Simulation summary

RPBE gives TaGe in P63/mmc a unit cell volume (4 atoms) of 90.88 Å³.
DFT (PBE) gives AsGa₃InP₃ in Amm2, no. 38 a cell volume of 366.2 Å³, a number of atoms in the cell of 16 and a volume per atom of 22.89 Å³.